First-principles data

triclinic Fe2CrTi3(PO4)6 (P1); HSE06 hybrid DFT; theoretical band-gap energy: 1.54 eV